Computed values

* BAl3As4 in P-4m2: PET-OMAD-S (machine-learned potential) unit cell volume (Z = 1) 163.4 Å³, volume per atom 20.43 Å³
* Ba3Pd2P4 in C2/m: DFT (PBEsol) unit cell volume 415.5 Å³, number of formula units Z 2